Calculated properties

With DFT-r2SCAN, we obtain for Ag₄ScCa₃ (No. 123) an interband ε2 at 0.5 eV of 54, an interband ε2 at 0.75 eV of 19, an interband ε2 at 1 eV of 10, an interband ε2 at 1.25 eV of 7.4, an interband ε2 at 1.5 eV of 7.1 and an interband ε2 at 2 eV of 7.4.
Calculations on CoFe₄Si (No. 123) with DFT-r2SCAN yield an interband ε2 at 3 eV of 17 and an interband ε2 at 5 eV of 6.3.